WNb$_{2}$TaS$_{8}$ in Imm2, #44 was studied in r2SCAN+rVV10, where its volume of the conventional unit cell equals 455.4 Å³ and its number of atoms in the cell equals 24.
Ti$_{4}$N in Cmce, #64 was studied in GGA-PBEsol, where its volume of the conventional unit cell equals 285.0 Å³, its number of formula units Z equals 4 and its volume per atom equals 14.25 Å³.
Within r2SCAN+rVV10, LaHBr$_{2}$ in P6$_{3}$/mmc, #194 is found to have a volume of the conventional unit cell (Z = 2) of 203.9 Å³.
Within GGA-PBEsol, Zn$_{2}$IrY$_{3}$Mg$_{3}$ in P-62m, #189 is found to have a volume of the conventional unit cell of 193.7 Å³ and a number of formula units Z of 1.